With DFT (PBEsol), we obtain for Sb-doped Cu (dilute limit, +0.4 GPa, 300 °C) (remark: positive pressure is hydrostatic tension) an impurity–vacancy binding energy of 0.468 eV and an exchange barrier of 0.454 eV.